- Cs2Hg3Zr2S8 in P-1, no. 2: DFT-HSE06 theoretical lowest direct bandgap 3.101 eV
- CuC8H16S4I in I4, no. 79: r2SCAN+rVV10 C–H nearest-neighbor distance 1.09 Å, C–S nearest-neighbor distance 1.81 Å, Cu–S nearest-neighbor distance 2.47 Å, Cu–I nearest-neighbor distance 2.62 Å
- LiO2 in Cccm, no. 66: DFT-HSE06 total magnetic moment per atom 0.00 μB/atom
- 2H-WS2 in P6_3/mmc, no. 194, silicon in an interstitial position: r2SCAN+rVV10 with HSE06 band edges charge-state transition level (2+/+) referenced to the VBM 0.82 eV, charge-state transition level (2+/+) under the CBM 0.76 eV
- GdCrBr6 in C2, no. 5: DFT-HSE06 max abs(m) in Gd atomic spheres 6.98 μ_B, max abs(m) in Cr atomic spheres 2.93 μ_B
- CsUO3F in P2_1/m, no. 11: DFT-r2SCAN main component Vzz of the EFG tensor at F -4.31 ×10²¹ V/m², quadrupole asymmetry parameter for fluorine 0.75
- CuZn2GaTe4 in I-42m: DFT-r2SCAN total magnetic moment per atom 0.00 μB/atom
- Rb2Na2Pb4SbAs3 in Cm, no. 8, +2% biaxial strain parallel to (001): SevenNet-l3i5 (machine-learned potential) elastic strain energy 2.481 meV atom⁻¹, mean biaxial stress (tension positive) 0.557 GPa